Computed values

CoNi [R-3m]
functional: r2SCAN
E above hull: 40 meV atom⁻¹
cohesive energy: 4.67 eV/atom
density of states at the Fermi level: 1.00 per eV per atom
unenhanced Sommerfeld coefficient γ: 4.74 mJ/(mol K²)
mass per unit volume: 9.22 g/cm^3